First-principles data

ScTiGa in P4/nmm | r2SCAN meta-GGA | Sc 3d PDOS at E_F (states/eV/Sc atom) 0.64 | Ti 3d PDOS at E_F (states/eV/Ti atom) 0.77 | Ga 4s PDOS at E_F (states/eV/Ga atom) 0.012 | Ga 4p PDOS at E_F (states/eV/Ga atom) 0.27
Zr2CoZn3 in R-3m | r2SCAN meta-GGA | Zr 4d PDOS at E_F (states/eV/Zr atom) 0.74 | Co 3d PDOS at E_F (states/eV/Co atom) 0.45 | Zn 3d PDOS at E_F (states/eV/Zn atom) 0.012